According to r²SCAN, Dy2InSe [Cmcm] (remark: 4f moments left out) has a total magnetic moment of 0.00 μB per formula unit.
At the HISS level, AgCo7 [P-6m2] (remark: another spin order may be lower) shows a total magnetic moment of 14.61 μB per formula unit.